First-principles data

CuIrSiS4 (Imma, #74) | r²SCAN + SOC (remark: The undoped crystal's own electrons and holes change the coefficient by 10 μV/K or more up to 10¹⁸ per cm³ at 900 K, and the second set's often at heavier doping and lower temperature too. Those values hang on the gap, and on giving electrons and holes the same relaxation time. r2SCAN usually makes a gap too narrow. HSE06 gives these bands a gap of 2.05 eV) | undoped Seebeck coefficient at 900 K: -468 uV/K
IrCo4Ni (P3m1, #156) | r2SCAN meta-GGA | D(E) averaged from about 0.2 eV below to about 0.2 eV above E_F: 0.836 states/eV per atom | spin polarisation of the electronic states near the Fermi level: -53.78 % | largest local magnetic moment (spin contribution): 2.034 μB
NaRa2O6Br (Fm-3m) | PET-MAD-S 1.6+D3(BJ) (machine-learned potential) (remark: without LO-TO splitting) | top zone-centre optical mode: 677 cm⁻¹
SmGa2 (P6/mmm) | r2SCAN meta-GGA | shear modulus of elasticity: 63.6 GPa | Young's modulus E: 151 GPa | Poisson's ratio: 0.19 | theoretical density: 7.39 g/cc | bulk modulus under hydrostatic loading: 78.0 GPa | Ranganathan–Ostoja-Starzewski anisotropy index: 0.15
Sr2AlO3F (P4/nmm) | r2SCAN meta-GGA | E_f: -3.4 eV atom⁻¹
CsBr2 (I4/mmm, #139), (110) facet, 6.9 Å film | HISS+SOC | calculated energy band gap: 3.6 eV
θ-aluminum(III) oxide (C2/m, #12), migration of the nitrogen interstitial, singly negative | r2SCAN meta-GGA | energy barrier for migration along [0 1 0]: 0.91 eV | two-dimensional migration barrier ΔE_m in the (2 0 -1) plane (upper limit): 2.69 eV | activation barrier for 3D migration (upper bound): 2.98 eV
Sr2In4O7N (P1, #1), close pair | r2SCAN meta-GGA | d_min(N–N): 2.785 Å